Computed values

At the DFT (r2SCAN) level, AmLi3P2 in P-3m1 shows a density of states at the Fermi level with spin-orbit coupling of 0.44 per eV per atom.

At the HSE06+D3 level, CdHgTe2 in Pbam shows an average volume per atom of 32.4 A^3/atom.

At the r2SCAN with spin–orbit coupling level, conduction electrons in Ca5As3F in I4/mcm shows an absolute Seebeck coefficient S(T = 300 K) at doping level N = 1e+18 cm⁻³ of -526 uV/K, an absolute Seebeck coefficient S(T = 300 K) at doping level N = 1e+19 cm⁻³ of -330 uV/K, an absolute Seebeck coefficient S(T = 300 K) at doping level N = 1e+20 cm⁻³ of -152 uV/K and an absolute Seebeck coefficient S(T = 300 K) at doping level N = 1e+21 cm⁻³ of -46 uV/K.

At the SOGGA11 level, ilmenite-type zinc metastannate in R-3 shows an average volume per atom of 11.9 A^3/atom.